[r2SCAN+rVV10] amorphous Se-Te-As (28 at.% Te and 26 at.% As, balance Se) (remark: a learned potential made the glass): density = 4.862 g/cm³, Young's modulus = 16.114 GPa, mean coordination = 2.330, mean bond length = 2.529 Å, formation energy = 0.028 eV/atom
[r2SCAN shifted to the HSE06 gap] monoclinic AuIrSe4 in P2/m: calculated onset above band gap = 0.66 eV, onset of direct absorption at 10 per μm = 1.49 eV, direct absorption at 589 nm = 30 per μm, efficiency of an ideal solar cell 0.5 μm thick by direct absorption = 12.0 %
[MACE-MPA-0 (machine-learned potential)] tetragonal Ni5Au in P4/mmm: formation energy = 0.09 eV per atom
[r2SCAN+U] monoclinic Na2CuCoF6 in P2_1/c: mean Bader charge (Na) = 0.91 e, mean Bader charge (Cu) = 1.41 e, mean Bader charge (Co) = 1.54 e, mean Bader charge (F) = -0.79 e
[DFT-r2SCAN] amorphous SiO2/largely crystalline HfO2 with a layer of V oxide (remark: a learned potential made the glass): added thickness = 3.672 Å
[DFT-r2SCAN] cubic CsPa2O6 in Fd-3m: electrons per atom (filled shells, Cs 5p) = 6.0, band centre from the Fermi level (filled shells, Cs 5p) = -6.81 eV, electrons per atom (filled shells, Pa 6d) = 1.6, band centre from the Fermi level (filled shells, Pa 6d) = -2.72 eV, electrons per atom (filled shells, Pa 5f) = 1.5, band centre from the Fermi level (filled shells, Pa 5f) = -1.52 eV
[WC] monoclinic ordered Hf2Ta0.5Nb0.5C3 in C2/m (remark: doubtful: it includes the strain energy of another functional's geometry): formation energy = -0.91 eV per atom
[DFT-r2SCAN] cubic AgCuCr4Se8 in F-43m: log moment slope with log volume = 0.60, hydrostatic bulk modulus = 75.5 GPa
[r2SCAN+rVV10] orthorhombic BaGa2Te2S2 in Cccm, calculated at 600 K: median speed (heat carriers along the worst direction) = 1.2 km/s, median lifetime (heat carriers along the worst direction) = 5.1 ps
[DFT-r2SCAN] tetragonal ScRhCuZn in I-4m2: bulk modulus = 139 GPa
[DFT (LDA)] MoSSe in Pnnm, sheet, 1 layer (remark: doubtful: it includes the strain energy of another functional's geometry): formation energy = -0.87 eV per atom
[r2SCAN+rVV10] PtSi (100) grown on tetragonal BaTiO3 (100): shortest distance across = 1.67 Å, interface dipole = 0.72 eV
[DFT-r2SCAN] Sr5Pt3 in P4/ncc: mean Bader charge (Sr) = 1.25 e, mean Bader charge (Pt) = -2.08 e
[DFT-r2SCAN] VCr2Ga in Ama2, at 600 K: frequency below which heat is carried in 100 nm grains (50%) = 126 cm-1, frequency below which heat is carried in 100 nm grains (90%) = 208 cm-1
[r2SCAN with HSE06 band edges] Al2Sn(BO3)2F2 in I41/amd, F vacancy, in the growth that favours it most: formation energy with Fermi level at valence band top (charge +1) = -0.65 eV, formation energy with Fermi level at valence band top (charge 0) = 3.33 eV, formation energy with Fermi level at valence band top (charge -1) = 7.76 eV
[DFT-r2SCAN] hexagonal CaNi3Ga2 in P6/mmm: resistivity rise at 300 K = 0.36 % per K, resistivity at 77 K = 1.9 μΩ cm, resistivity of 8nm wire along best of three axes at 300 K = 8.5 μΩ cm, current weighted mean free path at 300 K = 13 nm, Drude lifetime at 300 K = 19 fs, electronic thermal conductivity by Wiedemann Franz at 300 K = 67 W/(m K)